r²SCAN predicts that the (110) surface of Be2GeSiAs4 in I-4 (ending in As over BeSi, from the bulk band edges) has an E_vac − E_CBM of 4.4 eV.

HSE06 gives the (0001) surface of HgGa2Se2 in R-3m (ending in Se over Ga, from the bulk band edges) an E_vac − E_CBM of 3.8 eV.